Calculated properties

* P-6m2 NbN(10-10) on Pnnm In4Se3(010): r2SCAN+rVV10 (remark: this method failed a lab check: work of separation) work of separation (WoS) 0.31 J m-2
* trigonal Fe2Si3 in P-3m1: r2SCAN real part ε_1 of the complex permittivity for 633 nm light 1.3, dielectric loss factor ε″ at 633 nm wavelength 11
* orthorhombic HgCdAsBr in Pmma: vdW-DF3-opt2 magnetization M 0.00 Bohr magnetons per atom
* CaAl2Si2 in P63/mmc: r2SCAN unscreened plasma energy of the conduction electrons 2.11 eV, minimum unscreened plasma energy over polarizations 1.98 eV, lowest plasmon excitation energy 14.57 eV, onset of interband transitions 0.57 eV, solar absorptance at zero transmittance 58 %, light transmittance τ_v of a 10 nm layer 28 %
* tetragonal Cu2PSe4 in I-42m: r2SCAN unscreened plasma energy of the conduction electrons 2.40 eV, lowest plasmon excitation energy 18.37 eV, solar absorptance at zero transmittance 72 %, light transmittance τ_v of a 10 nm layer 66 %, hyperbolic spectral bandwidth Δ(ħω) 0.00 eV, ⟨ε_2^inter⟩ (800–2500 nm) 3.9
* monoclinic InSb2Te in C2/m: r2SCAN+rVV10 real part ε_1 of the complex permittivity for 633 nm light -21, dielectric loss factor ε″ at 633 nm wavelength 31
* HfS2(0001) [P-3m1] on top of CdSe(110) [F-43m]: r2SCAN+rVV10 work of separation (WoS) 0.221 J m-2, shortest nearest-neighbour distance across the interface 3.32 Å, potential step due to the interface dipole -0.00720 eV
* rhombohedral SrHfO3 in R-3c, electrons as charge carriers: r2SCAN + SOC (S²σ/τ)_max at T = 300 K 8.1 ×10¹⁰ W/(m K² s), (S²σ/τ)_max at T = 600 K 31 ×10¹⁰ W/(m K² s), (S²σ/τ)_max at T = 900 K 62 ×10¹⁰ W/(m K² s)